Computed values

film of tetragonal Ti5Se4(110) on hexagonal MoS2(0001) by r2SCAN+rVV10 => shortest distance across 2.78 Å, interface dipole -0.95 eV
P6/mmm YCu5(0001) on F-43m BN(111)B by r2SCAN+rVV10 => shortest distance across 1.99 Å, interface dipole -1.39 eV
film of 3C-Ag(100) on tetragonal ZnGa2Te4(100) by r2SCAN+rVV10 => shortest distance across 2.70 Å, interface dipole -0.720 eV
film of tetragonal Mn2Au(001) on chalcopyrite AgGaTe2(101) by r2SCAN+rVV10 => shortest distance across 2.69 Å, interface dipole -0.78 eV